We ran r²SCAN+DMFT at 600 K with a fixed double counting on GaV$_2$Nb (P4$_2$/mmc, no. 131) (double counting: fixed, bands: r2scan, kelvin: 600) and found that its DMFT magnetic-ion character of the band-edge states (lesser of the two edge values, 0 if there is no gap or a broad band defines it) is 0.00 % and its electronic heat capacity coefficient by DMFT is 22.0 mJ/(mol K²).

When ordered TiIn$_{0.8}$Ga$_{0.2}$ (P4/mmm, no. 123) is calculated with r2SCAN, the convex hull distance ΔE$_{hull}$ is 15 meV atom⁻¹, the crystal binding energy relative to isolated atoms is 3.90 eV per atom, the electronic density of states at the Fermi level N(E$_F$) is 0.52 per eV per atom, the band-structure Sommerfeld coefficient γ$_{band}$ is 2.44 mJ/(mol K²) and the crystal density is 6.93 g/cm3.